First-principles data

MgCoSb (F-43m) by HSE → unit cell volume (12 atoms) 213.3 Å³, volume per atom 17.77 Å³
orthorhombic Y2FeGe4 (Amm2) by r²SCAN → unit cell volume (Z = 2) 275.4 Å³, volume per atom 19.67 Å³
cubic CaRhSi (P2_13) by r²SCAN → unit cell volume (12 atoms) 250.2 Å³
tetragonal silver niobate (P4mm) by HSE → unit cell volume 62.39 Å³, number of formula units Z 1
rhombohedral TlReSe2 (R3) by r2SCAN+rVV10 → unit cell volume (hexagonal axes, 72 atoms) 1990 Å³
Sr2AgMg (P21/m) by GGA-PBEsol → unit cell volume (8 atoms) 270.9 Å³
cubic hafnium diselenide (Pa-3) by DFT-LDA → unit cell volume (12 atoms) 270.8 Å³
AlGaF6 (R-3) by MACE-MPA-0 (machine-learned potential) → unit cell volume (hexagonal axes, 24 atoms) 287.1 Å³
rhombohedral TaNb2N3 (R32) by SCAN → unit cell volume (hexagonal axes) 196.6 Å³, number of formula units Z 3
tetragonal copper(II) phosphide (P4_2/nmc) by GGA-PBEsol → unit cell volume 586.9 Å³, number of formula units Z 8, volume per atom 14.67 Å³
Cu3Au-type HfIr3 by r²SCAN → unit cell volume (Z = 1) 61.28 Å³, volume per atom 15.32 Å³
Nb2AlC MAX phase (P6_3/mmc) by GGA-PBEsol → unit cell volume 114.3 Å³, number of atoms in the cell 8, volume per atom 14.29 Å³